We ran DFT-r2SCAN on LiAlC$_{2}$N$_{4}$ (Pbcn, No. 60) and found that its bulk over shear modulus is 2.20, its longitudinal sound speed is 8.41 km/s, its transverse sound speed is 4.47 km/s, its mean sound speed is 5.00 km/s, its Debye temperature is 694 K and its minimum lattice thermal conductivity is 2.1 W/(m K).
When Pt$_{2}$Pd$_{2}$Ni$_{4}$Zn$_{3}$CdO$_{16}$ (Pmm2, No. 25) is calculated with r2SCAN+U, the largest atomic moment is 1.69 μB, the magnetisation is 0.00 T and the lead of parallel spins over the best other order is -4 meV per magnetic atom.
We ran DFT-r2SCAN on Ga$_{4}$PdNiEu$_{2}$ (Amm2, No. 38) and found that its magnetisation is 1.05 T and its spin polarisation at Fermi level is 43 %.
We ran DFT-r2SCAN on Y$_{2}$LaCa (P4mm, No. 99) and found that its field gradient Vzz (Ca) is -0.58 ×10²¹ V/m², its field gradient's asymmetry (Ca) is 0.00, its quadrupole coupling size (Ca) is 0.573 MHz, its highest NQR line (Ca) is 0.123 MHz, its field gradient Vzz (La) is -2.46 ×10²¹ V/m² and its field gradient's asymmetry (La) is 0.00.
When Si2(CN2)N2 (Aea2) is calculated with DFT-r2SCAN, the electrons per atom (filled shells, Si 3p) is 1.2, the band centre from the valence band top (filled shells, Si 3p) is -5.68 eV, the electrons per atom (filled shells, C 2p) is 1.9, the band centre from the valence band top (filled shells, C 2p) is -4.68 eV, the electrons per atom (filled shells, N 2p) is 4.4 and the band centre from the valence band top (filled shells, N 2p) is -3.75 eV.
When Np$_{3}$LiK$_{2}$S$_{8}$ (P1, No. 1) is calculated with r2SCAN+rVV10, the mean electron mass is 3.40 m_e.
We ran DFT-r2SCAN on Ni$_{12}$Ti$_{2}$P$_{7}$ (P$\bar{6}$, No. 174) and found that its absorption of a small sphere in water (400 to 700 nm) is 15 μm²/μm³ and its absorption of a small sphere in water (700 to 1350 nm) is 5.5 μm²/μm³.
When MnBeTlTe$_{3}$ (Cmcm, No. 63) is calculated with r2SCAN+rVV10, the calculated band gap with spin-orbit coupling is 0.00 eV.
When Al$_{2}$CuAsSe$_{2}$ (I$\bar{4}$m2, No. 119) is calculated with DFT-r2SCAN, the mean electron mass is 0.24 m_e.
When Ra2PtH6 (Cmce) is calculated with DFT-r2SCAN, the electron mass (along c) is 0.31 m_e, the electron mass (along b) is 0.52 m_e and the electron mass (along a) is 0.78 m_e.
When SnBeK$_{2}$Cl$_{6}$ (R3, No. 146) is calculated with DFT-r2SCAN, the r2SCAN gap without the coupling is 4.46 eV.
We ran AMSET in r2SCAN with spin-orbit coupling on SrCaGe (Pnma) (temperature: 300, carriers: electrons, doping: 19) and found that its mobility of electrons at 300 K by AMSET is 113 cm²/(V s), its Seebeck coefficient with 10¹⁹ electrons per cm³ at 300 K by AMSET is -183 μV/K and its peak power factor with electrons at 300 K by AMSET is 11.1 μW/(cm K²).
When Ga$_{4}$SiGe$_{3}$Te$_{4}$ (Cm, No. 8) is calculated with rVV10, the shear modulus (Hill average) is 20.44 GPa, the Young's modulus (Hill average) is 50.77 GPa, the highest zone-centre vibration of the computed cell is 364.6 cm⁻¹, the energy of mixing from GaGeTe and GaSiTe in the R-3m structure is 2.581 meV/atom and the Poisson's ratio (Hill average) is 0.242.
When IrPdBaSi$_{2}$ (I$\bar{4}$m2, No. 119) is calculated with PET-OMat-S (machine-learned potential), the lowest optical phonon at the zone centre (negative if imaginary) is 81.59 cm⁻¹.
We ran DFT-HSE06 on Pd$_{2}$MnO$_{6}$ (P$\bar{3}$1m, No. 162) and found that its calculated band gap is 2.6 eV.
We ran DFT-PBEsol on CuZn$_{2}$ (P4/nmm, No. 129) and found that its volume is 13 Å³/atom.
When Pt$_{3}$ZrLa$_{2}$Si$_{4}$ (P$\bar{4}$m2, No. 115) is calculated with DFT-r2SCAN, the reflectance (450 nm) is 48 %, the reflectance (550 nm) is 49 %, the reflectance (633 nm) is 50 % and the reflectance (650 nm) is 51 %.
We ran DFT-PBEsol on YCaNaF$_{6}$ (P3, No. 143) and found that its energy of formation is -3.8 eV/atom.
When GaPO$_{4}$ (01$\bar{1}$2) (berlinite type) with an Y (0001) overlayer is calculated with r2SCAN+rVV10 (remark: this method failed its lab check), the work of separation is 2.74 J/m², the work of adhesion (at most twice the metal's surface energy) is 2.42 J/m² and the contact angle is 0 degrees.
We ran DFT-r2SCAN on Zr$_{3}$TeO$_{8}$ (P2$_{1}$/c, No. 14) and found that its calculated least direct gap is 3.72 eV.
We ran BEEF-vdW on AgLi$_{2}$Cl$_{3}$ (Immm, No. 71) (remark: doubtful: the result may have an error that comes from the set-up or the analysis) and found that its lowest optical phonon at the zone centre (negative if imaginary) is -209.7 cm⁻¹.
We ran DFT-r2SCAN on GaCdSbO$_{5}$ (C2/c, No. 15) and found that its field gradient Vzz (Sb) is -4.07 ×10²¹ V/m², its field gradient's asymmetry (Sb) is 0.49, its quadrupole coupling size (Sb) is 53.4 MHz and its highest NQR line (Sb) is 15.4 MHz.
When ScMgIr2 (Fm-3m) is calculated with DFT-r2SCAN, the unscreened plasma energy of free electrons is 7.18 eV, the lowest plasmon is 12.27 eV, the plasmonic quality −ε1/ε2 at 633 nm is 0.49, the sunlight absorbed by an opaque piece is 36 %, the daylight through a 10 nm film is 35 % and the mean interband ε2 from 800 to 2500 nm is 11.
When ScBiO$_{4}$ (Cmmm, No. 65) is calculated with a learned potential, quasi-harmonic to first order, on a structure that the potential relaxed and DFT didn't, the mean linear thermal expansion at 300 K by a learned potential is 3.5 10⁻⁶/K, the mean linear thermal expansion from 300 to 1000 K by a learned potential is 4.8 10⁻⁶/K, the mean Grüneisen parameter at 300 K by a learned potential is 0.71, the thermal pressure coefficient at 300 K by a learned potential is 1.79 MPa/K, the thermal expansion along a at 300 K by a learned potential is 0.7 10⁻⁶/K and the thermal expansion along b at 300 K by a learned potential is 3.7 10⁻⁶/K.
When ZnAg$_{3}$F$_{8}$ (Cm, No. 8) is calculated with DFT-r2SCAN, the mean electron mass is 11.00 m_e.
We ran DFT-r2SCAN on TiZr$_{3}$ (Pmmn, No. 59) and found that its nearest neighbours (Zr–Ti) is 3.08 Å and its nearest neighbours (Zr–Zr) is 3.08 Å.
We ran r2SCAN with HSE06 band edges on the MoSi$_{2}$–Si (110) interface, with Pt segregation (remark: this method failed its lab check) and found that its electron barrier is 0.78 eV and its hole barrier is 0.34 eV.
When Ti3Pd2 (I4/mmm) is calculated with PET-MAD-S 1.6 (machine-learned potential), the lowest optical phonon at the zone centre (negative if imaginary) is 109.8 cm⁻¹.
When Ga$_{3}$Ir$_{2}$La$_{3}$ (C2/m, No. 12) is calculated with DFT-r2SCAN, the mean Bader charge (La) is 1.40 e, the mean Bader charge (Ir) is -1.39 e and the mean Bader charge (Ga) is -0.47 e.
We ran DFT-r2SCAN on Ag$_{2}$B$_{2}$SeS$_{3}$ (C2, No. 5) (at 300 K) and found that its lattice thermal conductivity (a) is 1.4 W/(m K), its lattice thermal conductivity (b) is 1.6 W/(m K) and its lattice thermal conductivity (c) is 1.5 W/(m K).
When InNiMgLi (F$\bar{4}$3m, No. 216) is calculated with DFT-r2SCAN, the net moment is 0.0 μB/atom.
We ran r2SCAN with spin–orbit coupling on TlCaRhF6 (Imma) and found that its valence spin splitting is 0.00 meV, its valence spin splitting coefficient α is 0.00 eV Å, its conduction spin splitting is 0.00 meV and its conduction spin splitting coefficient α is 0.00 eV Å.